{"compound": "MnNb2O6", "space_group": "Pbcn", "method": "r2SCAN+U", "energy of formation [eV per atom]": -2.86}
{"compound": "BaCaGe", "space_group": "Pnma", "system": "(100) surface, 17.0 Å film", "method": "r2SCAN+SOC", "surface electron affinity [eV]": 3.65}
{"compound": "cubic Sr3Pt4Al4(110) surface", "space_group": "I-43m, cubic", "system": "top layer Pt, then Al", "method": "r²SCAN", "work function [eV]": 4.16}
{"compound": "Cu7Al", "space_group": "R-3m", "system": "(11-20) surface, 5.2 Å film", "method": "r²SCAN", "mean distance to the nearest neighbour [Å]": 2.440, "distance between the film's outermost nuclei [Å]": 4.214, "shortest distance between two atoms [Å]": 2.428}